First-principles data

When CaHf2Pt3 (P4/mmm) is calculated with PET-OMat-S (machine-learned potential), the conventional cell volume is 119.8 Å³, the number of formula units Z is 1 and the volume per atom is 19.97 Å³.